Calculated properties

1. hexagonal niobium disilicide: r2SCAN meta-GGA smallest principal value of the phonon-limited resistivity tensor at 300 K 21.36 μΩ cm
2. Ti2Ag in I4/mmm: DFT (PBEsol) smallest principal value of the phonon-limited resistivity tensor at 300 K 19.19 μΩ cm, resistivity anisotropy ρ$_{max}$/ρ$_{min}$ 1.49, phonon-limited electrical resistivity at 77 K from the Ziman formula 3.78 μΩ cm, temperature coefficient of resistivity (TCR) due to electron-phonon scattering at 300 K 0.367 % per K, Drude relaxation time at 300 K 12.4 fs, Drude plasma frequency ω$_{p}$ from PBEsol 4.00 eV
3. CsCl-type AgMg, spin-orbit: if heavy: r2SCAN meta-GGA smallest principal value of the phonon-limited resistivity tensor at 300 K 3.75 μΩ cm, resistivity anisotropy ρ$_{max}$/ρ$_{min}$ 1.00, r2SCAN Ziman electron-phonon resistivity at 77 K, SOC-corrected where applicable 0.72 μΩ cm, phonon-limited TCR at 300 K (r2SCAN, including any SOC correction) 0.353 % per K, electron transport relaxation time τ$_{tr}$ at 300 K (Drude model, r2SCAN, incl. any SOC correction) 17.5 fs, plasma frequency (r2SCAN, with any SOC correction) 8.62 eV
4. ordered ZrAs$_{0.5}$P$_{0.5}$ in P6$_{3}$/mmc: DFT (PBEsol) smallest principal value of the phonon-limited resistivity tensor at 300 K 20.50 μΩ cm, resistivity anisotropy ρ$_{max}$/ρ$_{min}$ 1.41, phonon-limited electrical resistivity at 77 K from the Ziman formula 2.74 μΩ cm, temperature coefficient of resistivity (TCR) due to electron-phonon scattering at 300 K 0.384 % per K, Drude relaxation time at 300 K 25.2 fs, Drude plasma frequency ω$_{p}$ from PBEsol 2.93 eV